We ran r2SCAN+rVV10 on orthorhombic YSi(010) on body-centered cubic Ag3PO4(110) (remark: this method failed a lab check: work of separation) and found that its W_sep is 3.10 J m-2. When Ca1 Cl6 Tl1 Y1 [P-31c] is calculated with r2SCAN+rVV10, the mean atomic volume is 31 Å3/atom. We ran r2SCAN+rVV10 on C11H10CrO3 [P2_1/m] and found that its E_hull is 266 meV/atom, its cohesive energy of the solid is 5.09 eV atom⁻¹ and its density is 1.63 g/cm^3. When Cs substituting for Ba (7-fold site) in Ba3VO6 [Cmc21] (16.7% Cs) is calculated with LDA+U (remark: doubtful: the cells may differ in a second way, such as a distortion that only some of them made, so their differences needn't come from the stated change), the net spin magnetic moment per cell is 1 Bohr magnetons. When a (10-10) slab of Ag1 Mn1 Se2 [P-3m1] (6.5 Å thick layer) is calculated with r²SCAN, the theoretical bandgap is 0.0 eV. We ran r²SCAN on Ir1 Ta4 W3 [Pmmm] and found that its theoretical Eg (with SOC) is 0.00 eV. When Cr1 N1 Ti1 [P4/nmm] is calculated with r2SCAN + SOC, the Ti orbital moment for magnetization along the c axis is -0.002 Bohr magnetons and the orbital magnetic moment of titanium with spins along the a axis is -0.005 Bohr magnetons. We ran GW (G0W0@r2SCAN) on Al2BiP [I-42d] and found that its theoretical bandgap is 1.7 eV. When anatase hafnium oxide [I4_1/amd] is calculated with r²SCAN, the electron effective mass m* is 0.64 m₀. We ran r²SCAN on Ag2 Ga5 Zn4 [C2/m] and found that its density of states at the Fermi energy is 0.27 per eV per atom. We ran r2SCAN+rVV10 on Ge3 Sb4 [R-3m] and found that its mean atomic volume is 25 Å3/atom. We ran r²SCAN on Pd1 Sn1 Ti2 [I4/mmm] and found that its density is 7.72 g/cm^3. We ran r2SCAN+rVV10 on K3 Nb1 S4 [Pnma] and found that its E_hull is 0.0 meV/atom, its cohesive energy of the solid is 4.18 eV atom⁻¹ and its density is 2.45 g/cm^3. When Fe1 Rh7 [Fm-3m] is calculated with r²SCAN, the elastic stiffness constant C11 is 404 GPa, the elastic stiffness constant C12 is 196 GPa and the elastic stiffness constant C44 is 186 GPa. When Cr1 Ti1 V14 [Cmmm] is calculated with r²SCAN, the Vzz at the Ti nucleus is -1.48 ×10²¹ V/m², the ηQ(Ti) is 0.01, the absolute value of eQV_zz/h at the titanium nucleus is 8.83 MHz, the maximum titanium nuclear quadrupole resonance (NQR) frequency is 1.89 MHz, the Vzz at the Cr nucleus is -0.25 ×10²¹ V/m² and the ηQ(Cr) is 0.14. We ran r2SCAN+rVV10 on C9H10BrIO [P-1] and found that its electron occupation of the 5p subshell per iodine atom is 3.9, its barycentre of the filled part of the I 5p band referenced to the valence band edge Ev is -3.39 eV, its electron occupation of the 4p subshell per bromine atom is 5.4 and its barycentre of the filled part of the Br 4p band referenced to the valence band edge Ev is -1.43 eV.